{"compound": "SrPd2Ge", "space_group": "R-3m", "method": "DFT (r2SCAN)", "intraband plasma frequency [eV]": 6.24, "root-mean-square Fermi velocity [×10⁵ m/s]": 8.23, "product of resistivity and mean free path [×10⁻¹⁶ Ω m²]": 11.1, "ωp,min [eV]": 2.29, "ωp,max [eV]": 7.48, "figure of merit ρλ along the optimal transport axis [×10⁻¹⁶ Ω m²]": 7.87}
{"compound": "Hf5Mn4Ir", "space_group": "P4/mmm", "method": "DFT (r2SCAN)", "intraband plasma frequency [eV]": 2.68, "root-mean-square Fermi velocity [×10⁵ m/s]": 2.51, "product of resistivity and mean free path [×10⁻¹⁶ Ω m²]": 18.7, "ωp,min [eV]": 1.17, "ωp,max [eV]": 3.17, "figure of merit ρλ along the optimal transport axis [×10⁻¹⁶ Ω m²]": 13.4}
{"compound": "NiCuSi", "space_group": "P63/mmc", "method": "DFT (r2SCAN)", "intraband plasma frequency [eV]": 6.62, "root-mean-square Fermi velocity [×10⁵ m/s]": 9.08, "product of resistivity and mean free path [×10⁻¹⁶ Ω m²]": 10.3, "ωp,min [eV]": 5.54, "ωp,max [eV]": 7.10, "figure of merit ρλ along the optimal transport axis [×10⁻¹⁶ Ω m²]": 9.10}
{"compound": "Rh6Zn5Sn", "space_group": "Cmmm", "method": "DFT (r2SCAN)", "intraband plasma frequency [eV]": 5.79, "root-mean-square Fermi velocity [×10⁵ m/s]": 7.14, "product of resistivity and mean free path [×10⁻¹⁶ Ω m²]": 11.0, "ωp,min [eV]": 5.61, "ωp,max [eV]": 6.09, "figure of merit ρλ along the optimal transport axis [×10⁻¹⁶ Ω m²]": 10.1}
{"compound": "TiRh5P", "space_group": "P4/mmm", "method": "DFT (r2SCAN)", "intraband plasma frequency [eV]": 4.77, "root-mean-square Fermi velocity [×10⁵ m/s]": 4.92, "product of resistivity and mean free path [×10⁻¹⁶ Ω m²]": 11.7, "ωp,min [eV]": 4.64, "ωp,max [eV]": 5.03, "figure of merit ρλ along the optimal transport axis [×10⁻¹⁶ Ω m²]": 10.7}
{"compound": "Sc6GaAs2S3", "space_group": "C2/m", "method": "DFT (r2SCAN)", "intraband plasma frequency [eV]": 3.26, "root-mean-square Fermi velocity [×10⁵ m/s]": 5.36, "product of resistivity and mean free path [×10⁻¹⁶ Ω m²]": 25.8, "ωp,min [eV]": 3.03, "ωp,max [eV]": 3.42, "figure of merit ρλ along the optimal transport axis [×10⁻¹⁶ Ω m²]": 22.9}
{"compound": "Co2ZnGe", "space_group": "Fm-3m", "method": "DFT (r2SCAN)", "intraband plasma frequency [eV]": 4.64, "root-mean-square Fermi velocity [×10⁵ m/s]": 5.28, "product of resistivity and mean free path [×10⁻¹⁶ Ω m²]": 12.8}
{"compound": "ZnGaSn2", "space_group": "P4/mmm", "method": "DFT (r2SCAN)", "intraband plasma frequency [eV]": 10.35, "root-mean-square Fermi velocity [×10⁵ m/s]": 14.7, "product of resistivity and mean free path [×10⁻¹⁶ Ω m²]": 7.07, "ωp,min [eV]": 10.00, "ωp,max [eV]": 10.52, "figure of merit ρλ along the optimal transport axis [×10⁻¹⁶ Ω m²]": 6.84}